r2SCAN+U and HSE06 run on monoclinic La2NiPtO6 [C2/m, No. 12] finished: electronic dielectric constant = 5.38, vibrational part of the static dielectric constant = 14.3, optical index n = 2.32, birefringence magnitude = 0.064, R (below E_g) = 0.158, α_el = 17.6 Å³ per formula unit
r2SCAN meta-GGA run on orthorhombic Ca2ZrO4 [Pbam, No. 55] finished: electronic dielectric constant = 3.83, vibrational part of the static dielectric constant = 14.7, optical index n = 1.96, birefringence magnitude = 0.092, R (below E_g) = 0.105, α_el = 10.7 Å³ per formula unit
r2SCAN meta-GGA run on rhombohedral CdAl4P4Se [R3m, No. 160] finished: electronic dielectric constant = 7.21, vibrational part of the static dielectric constant = 2.51, optical index n = 2.69, birefringence magnitude = 0.068, R (below E_g) = 0.209, α_el = 35.1 Å³ per formula unit
r2SCAN meta-GGA run on tetragonal Ag4MgF6 [P4/mnc, No. 128] (remark: has imaginary modes) finished: electronic dielectric constant = 3.20, optical index n = 1.79, birefringence magnitude = 0.041, R (below E_g) = 0.080, α_el = 15.4 Å³ per formula unit, maximum polar-mode LO frequency ω_LO = 525 cm⁻¹
r2SCAN and r2SCAN+rVV10 run on orthorhombic GaAlSe3 [Cmc21, No. 36] finished: electronic dielectric constant = 6.80, vibrational part of the static dielectric constant = 4.07, optical index n = 2.61, birefringence magnitude = 0.440, R (below E_g) = 0.199, α_el = 18.0 Å³ per formula unit
r2SCAN and HSE06 run on Na5GdMo4O16 [I41/a] finished: electronic dielectric constant = 3.03, vibrational part of the static dielectric constant = 4.61, optical index n = 1.74, birefringence magnitude = 0.014, R (below E_g) = 0.073, α_el = 35.8 Å³ per formula unit
HSE06 hybrid DFT run on Ca2MnO4 [I4/mmm] finished: electronic dielectric constant = 4.92, optical index n = 2.22, birefringence magnitude = 0.039, R (below E_g) = 0.143, α_el = 10.9 Å³ per formula unit
HSE06 hybrid DFT run on monoclinic CaTi(PO4)2 [C2/c, No. 15] finished: electronic dielectric constant = 3.21, optical index n = 1.79, birefringence magnitude = 0.094, R (below E_g) = 0.080, α_el = 14.7 Å³ per formula unit